| Crystal | Symmetry | Case | Functional | Result |
|---|---|---|---|---|
| Ba$_{2}$CaAg | #63 | - | r2SCAN meta-GGA | average Bader volume per Ba atom 41.6 Å^3; average Bader volume per Ca atom 42.3 Å^3; average Bader volume per Ag atom 53.5 Å^3 |
| HgCd4Se5 | R3m | at 300 K | r2SCAN+rVV10 | a-axis lattice thermal conductivity of a single 100 nm grain 1.3 W/(m K); κ$_{L}$ ∥ b (within one 100 nm grain) 1.3 W/(m K); single-grain lattice thermal conductivity κ$_{l}$ (c axis, 100 nm grain) 0.60 W/(m K) |
| Ca$_{2}$Ni$_{3}$B$_{6}$ | #65 | - | r2SCAN meta-GGA | average Ca Bader charge 1.39 e; average Ni Bader charge -0.07 e; average B Bader charge -0.43 e |
| La$_{4}$Bi$_{3}$Se | #13 | - | r2SCAN+rVV10 | mean atomic volume 34.3 Å³ per atom |
| Co$_{3}$C$_{2}$ | #62 | - | r2SCAN meta-GGA | heat of formation 0.41 eV/atom |
| MgZn$_{7}$Se$_{8}$ | #216 | selenium antisite on the zinc site, site 4b at 0.5 0.5 0.5 | HSE06 hybrid DFT | transition level ε(1+/2+) measured from the VBM 0.23 eV; transition level ε(1+/2+) measured down from the CBM 2.26 eV; transition level ε(0/1+) measured from the VBM 0.63 eV; donor ionization energy (0/1+) 1.86 eV; acceptor ionization energy (1-/0) 2.05 eV; transition level ε(1-/0) measured down from the CBM 0.44 eV |
| SrNbP$_{2}$O$_{8}$ | #12 | - | TASK | density of states within about 0.4 eV of the Fermi energy 0.282 states/eV per atom |
| LaNiC | #2 | - | r2SCAN meta-GGA | mean atomic volume 17.6 Å³ per atom |